With DFT (PBEsol), we obtain for Hf2Ag2ZnF14 (space group C2/m) (under 2.5 GPa) (remark: doubtful) a hole effective mass m_h* harmonically averaged over directions of 1.921 m₀.

With DFT (r2SCAN), we obtain for wolframite NiWO4 (uniaxial strain ε = +3% along [010]) (remark: doubtful) a hole effective mass m_h* harmonically averaged over directions of 2.210 m₀.